DFT results

[DFT (PBEsol)] FePd5Sb (space group P4/mmm, no. 123): total magnetization per formula unit = 0.00 μ_B
[DFT (PBEsol)] As2CrO6 (space group P-31m, no. 162) (remark: doubtful; another spin order may be lower): total magnetization per formula unit = 3.93 μ_B
[PBEsol+SOC] NbMoWCrN2 (space group P4mm, no. 99) (remark: another spin order may be lower): total magnetization per formula unit = 1.65 μ_B
[DFT (PBEsol)] Hf4Si3AsTe4 (space group P-42m, no. 111): total magnetization per formula unit = 0.00 μ_B